Zn4Co5 (space group I4/mmm)
functional: DFT (r2SCAN)
resistivity times mean free path along worst axis: 11.6 ×10⁻¹⁶ Ω m²
spin polarisation of current: 76 %

Sn2Pd2ScLa (space group P-3m1)
functional: DFT (r2SCAN)
resistivity times mean free path along worst axis: 22.0 ×10⁻¹⁶ Ω m²

Zn4Ag3Sc2 (space group P-3m1)
functional: DFT (r2SCAN)
resistivity times mean free path along worst axis: 23.0 ×10⁻¹⁶ Ω m²

GaCo3 (space group Immm)
functional: DFT (r2SCAN)
resistivity times mean free path along worst axis: 10.4 ×10⁻¹⁶ Ω m²
spin polarisation of current: 65 %